Calculated properties

[r2SCAN] NiAu in P4/nmm: principal EFG component Vzz at the Ni site = -1.91 ×10²¹ V/m², electric field gradient asymmetry η at the nickel nucleus = 0.00, magnitude of the Ni quadrupole coupling constant = 7.49 MHz, highest Ni NQR frequency = 3.74 MHz